Computed values

HSE06 hybrid DFT gives TiSi2N4 (P-3m1) a magnetic moment per atom of 0.00 μ_B/atom. r2SCAN meta-GGA gives Ba2TiTaS6 (R-3m, #166) an average partial charge on barium by Bader partitioning of 1.56 e, an average partial charge on titanium by Bader partitioning of 1.77 e, an average partial charge on tantalum by Bader partitioning of 2.09 e and an average partial charge on sulfur by Bader partitioning of -1.16 e. r2SCAN with HSE06 band edges predicts that H in an interstitial position (H_i) in Ba2InGaO5 (Imma, #74) has a (+1/-1) charge transition level above the VBM of 2.32 eV. r2SCAN+rVV10 gives C12H20MnN6O8S2 (C2/m) a local magnetic moment on Mn of 4.21 μ_B. HSE06 + spin-orbit coupling predicts that electron carriers in Mg4P6N12Se (I-43m, #217) has a S (300 K, doping 1e+18 cm⁻³) of -399 uV/K, a S (300 K, doping 1e+19 cm⁻³) of -208 uV/K and a S (300 K, doping 1e+20 cm⁻³) of -67 uV/K. r2SCAN+rVV10 gives Pbam Ti9Se2(010) on P2/c LuTaO4(11-1) (remark: this method failed a lab check: work of separation) an ideal work of separation (W_sep) of 1.72 J/m^2. HSE06 hybrid DFT gives an orthorhombic CaHfO3(0 1 0) slab (Pnma, #62) (O-terminated, with Hf beneath, from the bulk band edges) a surface ionization potential (IP) of 7.03 eV. r2SCAN with HSE06 band edges gives Pb on SiGe(110) an n-type Schottky barrier of 0.853 eV and a p-type Schottky barrier of 0.181 eV. r2SCAN+rVV10 gives RbUTe2Cl (P21/m, #11) an E above hull of 73 meV per atom, an atomisation energy per atom of 4.09 eV atom⁻¹, a density of 5.41 g/cm³ and a formation enthalpy with spin-orbit coupling of -1.468 eV atom⁻¹. r2SCAN+rVV10 gives Sr6In2NF (Fm-3m, #225) an EFG tensor eigenvalue Vzz for F of -0.50 ×10²¹ V/m² and an asymmetry parameter of the electric field gradient at F of 0.00. TPSS predicts that Mg4ZnHgAs4 (P3m1, #156) (-3% [0001] uniaxial strain) has a median energy of optical transitions of 2.958 eV, a strain energy of 5.681 meV per atom and a uniaxial stress (tension positive) of -2.571 GPa. r2SCANh predicts that NaLi2Ba3SbBi2 (Ima2, #46) has a calculated energy gap of 1.40 eV.